InLaY₂ in Pmm2, orthorhombic | r2SCAN | unit cell volume (Z = 1) 124.1 Å³
GeS₂Ta in P6₃/mmc, hexagonal | r2SCAN | unit cell volume 156.2 Å³ | number of atoms in the cell 8 | volume per atom 19.52 Å³
Pd₉Te₈ in Fm3̄m, cubic | PBE | unit cell volume (Z = 4) 1696 Å³
CuFeF5 in P-1 | r²SCAN+U | cell volume (Z = 1) 89.88 Å³
Co₂GeSi in P2₁/m, monoclinic | MACE-MPA-0 (machine-learned potential) | unit-cell volume 99.08 Å³ | number of formula units Z 2
AsLi₆P in P6̄m2, hexagonal | optB86b-vdW | unit cell volume 122.0 Å³ | number of formula units Z 1
zinc-blende cadmium selenide | PBEsol | unit cell volume (8 atoms) 225.9 Å³ | volume per atom 28.24 Å³
NiCu3Al4 in P4/mmm | optB86b-vdW | unit cell volume (Z = 1) 102.3 Å³
Ge₂InLa₂Pt₂Sn in Amm2, orthorhombic | r2SCAN | conventional cell volume 367.5 Å³ | number of atoms in the cell 16
AgLaMgSn₂ in I4̄m2, tetragonal | PET-MAD-S 1.6 (machine-learned potential) | conventional cell volume (10 atoms) 253.8 Å³
TaHf2NbSi4 in Pmmm | r2SCAN | cell volume V (8 atoms) 131.6 Å³ | volume per atom 16.44 Å³
MgZr in Pm3̄m, cubic | PBE | conventional cell volume (2 atoms) 43.50 Å³ | volume per atom 21.75 Å³